{"formula": "Fm-3m Cu(111) on Pnma GeS(100)", "xc": "r2SCAN+rVV10 with HSE06 band edges", "remark": "this method failed a lab check: a barrier's change between two metals on one substrate", "electron Schottky barrier [eV]": 0.804, "hole Schottky barrier [eV]": 0.885}
{"formula": "Tl on top of F-terminated diamond(111)", "xc": "r2SCAN with HSE06 band edges", "remark": "this method failed its lab check", "electron Schottky barrier [eV]": 0.26, "hole Schottky barrier [eV]": 5.04}
{"formula": "Im-3m Li(100) on Fm-3m LiCl(100)", "xc": "r2SCAN+rVV10 with HSE06 band edges", "remark": "this method failed a lab check: a barrier's change between two metals on one substrate", "electron Schottky barrier [eV]": 2.12, "hole Schottky barrier [eV]": 5.77}
{"formula": "WB2(10-12) (P63/mmc)/Ba2TiO4(001) (P21/c)", "xc": "r2SCAN+rVV10 with HSE06 band edges", "remark": "this method failed a lab check: a barrier's change between two metals on one substrate", "electron Schottky barrier [eV]": 2.74, "hole Schottky barrier [eV]": 3.03}
{"formula": "V2AlC(0001) (P63/mmc)/Ga2Te5(121) (I4/m)", "xc": "r2SCAN+rVV10 with HSE06 band edges", "remark": "this method failed a lab check: a barrier's change between two metals on one substrate", "electron Schottky barrier [eV]": 0.839, "hole Schottky barrier [eV]": 0.656}
{"formula": "AuIn2 on top of Si(001)", "xc": "r2SCAN with HSE06 band edges", "remark": "this method failed its lab check", "electron Schottky barrier [eV]": 0.67, "hole Schottky barrier [eV]": 0.45}
{"formula": "TmMg(110) (Pm-3m)/AlInN2(100) (Pmc21) [wurtzite (11-20)]", "xc": "r2SCAN+rVV10 with HSE06 band edges", "remark": "this method failed a lab check: a barrier's change between two metals on one substrate; 4f levels left out", "electron Schottky barrier [eV]": 0.203, "hole Schottky barrier [eV]": 2.31}
{"formula": "Pm-3n Mo3Ge(100) on I4/mmm Ba2ZrS4(001)", "xc": "r2SCAN+rVV10 with HSE06 band edges", "remark": "this method failed a lab check: a barrier's change between two metals on one substrate", "electron Schottky barrier [eV]": -1.21, "hole Schottky barrier [eV]": 2.58}
{"formula": "Pd2Si(0001) (P-62m)/MoSe2(0001) (P63/mmc)", "xc": "r2SCAN+rVV10 with HSE06 band edges", "remark": "this method failed a lab check: a barrier's change between two metals on one substrate", "electron Schottky barrier [eV]": 0.49, "hole Schottky barrier [eV]": 0.92}